## NbHfSrKO6 in No. 216
DFT-r2SCAN results
unit-cell volume (Z = 4): 532.8 Å³
volume per atom: 13.32 Å³

## ZrBa3As3 in No. 64
r²SCAN+rVV10 results
volume of the conventional unit cell: 1918 Å³
number of formula units Z: 8

## normal spinel TiMg2O4 in No. 227
PET-OMAD-S (machine-learned potential) results
unit cell volume (56 atoms): 588.5 Å³

## Nb4Zr3N8 in No. 10
DFT-r2SCAN results
unit cell volume (15 atoms): 176.4 Å³

## Zn8Te3Se5 in No. 8
rVV10 results
unit-cell volume: 824.2 Å³
number of formula units Z: 2

## PdBaSiGe2 in No. 107
DFT-r2SCAN results
unit-cell volume: 210.8 Å³
number of formula units Z: 2
volume per atom: 21.08 Å³

## YLa2Ge2 in No. 127
DFT-r2SCAN results
volume of the unit cell: 280.8 Å³
number of atoms in the cell: 10

## WZrTaSi6 in No. 42
PET-MAD-S 1.6 (machine-learned potential) results
unit cell volume (Z = 4): 527.1 Å³